When Ga3AlP2As2 in Pm is calculated with PET-OMat-S (machine-learned potential), the volume of the conventional unit cell (8 atoms) is 178.0 Å³. We ran Stillinger-Weber (force field) on Zn4S2SeTe in #8 and found that its volume of the conventional unit cell is 365.9 Å³ and its number of formula units Z is 2. When BiMg2AlO6 in #5 is calculated with r2SCAN, the volume of the conventional unit cell is 234.6 Å³ and the number of formula units Z is 2. We ran PBEsol on Ir5NiSe8 in #216 and found that its volume of the conventional unit cell (56 atoms) is 1065 Å³ and its volume per atom is 19.02 Å³.